First-principles data

According to GGA-PBEsol, Nowotny–Juza MgLiAs (remark: without LO-TO splitting) has a highest-frequency Γ mode without LO–TO splitting of 321 1/cm. According to r²SCAN, HfWN2 (space group P-6m2) (remark: without LO-TO splitting) has a highest-frequency Γ mode without LO–TO splitting of 607 1/cm. According to GGA-PBEsol, NaZn2 (space group Fd-3m) (remark: without LO-TO splitting) has a highest-frequency Γ mode without LO–TO splitting of 201 1/cm. At the PET-OMat-S (machine-learned potential) level, hexagonal Cu2InSb (space group P-6m2, hexagonal) (remark: without LO-TO splitting) shows a highest-frequency Γ mode without LO–TO splitting of 222 1/cm.